Simulation summary

Calculations on Tl2GeS3 (P-1) with r²SCAN yield a density of 5.75 g/cm³, an energy above competing phases of -5 meV/atom and a cohesive energy of 3.33 eV/atom. Measurements on it find a density of 5.95 g/cm³ (triclinic, calculated from measured cell, X-ray).
Calculations on Li3GaN2 (Ia-3) (-3% biaxial strain in the (110) plane) with r²SCAN yield a density of 3.784 g/cm³, a mean distance to the nearest neighbour of 1.981 Å, a shortest distance from Li to its first shell of neighbours of 1.988 Å, a longest distance from Li to its first shell of neighbours of 2.516 Å and a strain normal to the (110) plane of 1.302 %. Experimentally, unstrained Li3GaN2 (cubic, Ia-3) has a density of 3.35 g/cm³ (experimental, not X-ray density).
Calculations on In2MgSr2N4 (C2/c) with r²SCAN yield a density of 5.46 g/cm³, an energy above competing phases of 116 meV/atom and a cohesive energy of 3.76 eV/atom.
With r²SCAN, we obtain for Cs2RbGaO3 (C2/m) a density of 4.97 g/cm³.